First-principles data

orthorhombic Bi4O4Se3 (No. 38), P atom occupying a Se lattice site / r2SCAN, against HSE06's band edges / depth of the donor charge transition level from the CBM 0.81 eV / acceptor transition level relative to the valence band maximum 0.42 eV / depth of the defect's deepest level from the nearer band edge 0.42 eV
orthorhombic copper(I) bromide (No. 62), H interstitial / r2SCAN, against HSE06's band edges / depth of the donor charge transition level from the CBM 1.60 eV / acceptor transition level relative to the valence band maximum 1.46 eV / depth of the defect's deepest level from the nearer band edge 0.95 eV / formation energy of H_i⁺ at the VBM 0.60 eV
tetragonal germanium disulfide (No. 122), Cu interstitial / r2SCAN, against HSE06's band edges / depth of the donor charge transition level from the CBM 1.05 eV / acceptor transition level relative to the valence band maximum 2.69 eV / depth of the defect's deepest level from the nearer band edge 1.05 eV
orthorhombic Ti2CaO5 (No. 59), Pd atom occupying a Ti lattice site / r2SCAN, against HSE06's band edges / depth of the donor charge transition level from the CBM 3.02 eV / acceptor transition level relative to the valence band maximum 3.02 eV / depth of the defect's deepest level from the nearer band edge 1.81 eV
tetragonal URb2S4 (No. 139), F atom occupying a S lattice site / r2SCAN+rVV10, against HSE06's band edges / depth of the donor charge transition level from the CBM 0.75 eV / acceptor transition level relative to the valence band maximum 1.30 eV / depth of the defect's deepest level from the nearer band edge 0.62 eV
rhombohedral WLa6O12 (No. 148), Na interstitial / r2SCAN, against HSE06's band edges / depth of the donor charge transition level from the CBM 0.97 eV / depth of the defect's deepest level from the nearer band edge 0.97 eV
AgMg2InTe4 (I-42m), Cu on In's site / r2SCAN+rVV10, against HSE06's band edges / depth of the donor charge transition level from the CBM 1.87 eV / depth of the defect's deepest level from the nearer band edge 0.63 eV / defect-related photoluminescence (PL) peak energy 0.50 eV / classical energy barrier to non-radiative capture at the defect 0.48 eV
orthorhombic ZrBi2O5 (No. 62), S interstitial / r2SCAN, against HSE06's band edges / depth of the donor charge transition level from the CBM 1.17 eV / acceptor transition level relative to the valence band maximum 1.69 eV / depth of the defect's deepest level from the nearer band edge 1.17 eV
orthorhombic SrO3 (No. 41), N atom occupying an O lattice site / r2SCAN, against HSE06's band edges / depth of the donor charge transition level from the CBM 3.32 eV / acceptor transition level relative to the valence band maximum 3.09 eV / depth of the defect's deepest level from the nearer band edge 1.39 eV
Zn3Mo2O9 (P21/m), interstitial Ag / r2SCAN, against HSE06's band edges / depth of the donor charge transition level from the CBM 0.69 eV / depth of the defect's deepest level from the nearer band edge 0.69 eV / acceptor transition level relative to the valence band maximum 3.97 eV
triclinic bismuth niobate, Sb interstitial / r2SCAN, against HSE06's band edges / depth of the donor charge transition level from the CBM 0.79 eV / acceptor transition level relative to the valence band maximum 3.06 eV / depth of the defect's deepest level from the nearer band edge 1.82 eV